First-principles data

We ran PBEsol on trigonal zinc silicon nitride [P3m1] ((0001) in-plane biaxial strain of +2%) and found that its lattice constant a is 3.102 Å, its unit-cell parameter c is 5.158 Å, its ρ_calc is 4.694 g/cm^3, its mean nearest-neighbour (NN) spacing is 1.793 Å, its shortest bond length from Zn to its first coordination sphere is 1.950 Å and its maximum distance from Zn to its first-shell neighbors is 2.089 Å.